Simulation summary

Compound; Space group; Method; Result
FeAu₇; Im3̄m; revPBE; cell volume (Z = 2) 285.6 Å³
NbRu6Si5; Cmmm; HSE03; "cell volume 309.1 Å³; number of formula units Z 2; volume per atom 12.88 Å³"